First-principles data

We ran r²SCAN on trigonal NaPbAlF6 (P-31c) and found that its energy above hull is 20 meV/atom, its cohesive energy is 4.67 eV/atom, its density is 4.82 g/cm³ and its formation energy with spin-orbit coupling is -3.211 eV/atom. We ran r2SCAN+U on tetragonal AcPaMo2O8 (I-4) and found that its energy above hull is 167 meV/atom, its density is 8.02 g/cm³ and its formation energy with spin-orbit coupling is -2.886 eV/atom. We ran r2SCAN+U on tetragonal LiCaWF8 (I-4) and found that its energy above hull is 14 meV/atom and its density is 4.77 g/cm³. When monoclinic SrLa2PtO6 (P21/c) is calculated with r²SCAN, the energy above hull is 38 meV/atom, the cohesive energy is 5.92 eV/atom, the density is 7.45 g/cm³ and the formation energy with spin-orbit coupling is -2.692 eV/atom. When monoclinic Rb3K2NaBr6 (C2/m) is calculated with r2SCAN+rVV10, the energy above hull is 18 meV/atom, the cohesive energy is 3.13 eV/atom and the density is 3.24 g/cm³. We ran r²SCAN on orthorhombic Sr3CrN4 (Pnma) and found that its energy above hull is 38 meV/atom, its cohesive energy is 4.55 eV/atom and its density is 4.92 g/cm³. We ran r2SCAN+rVV10 on triclinic C13H15NO5 (P-1) and found that its energy above hull is 321 meV/atom, its cohesive energy is 4.75 eV/atom and its density is 1.55 g/cm³. We ran r2SCAN+rVV10 on Rb3Sm2ErS6 (C2/m) (remark: 4f levels left out) and found that its energy above hull is 3 meV/atom and its density is 4.60 g/cm³.